Computed values

AgMo2O7 (P21) was studied in r2SCAN+U, where its cell volume V equals 321.0 Å³ and its number of atoms in the cell equals 20.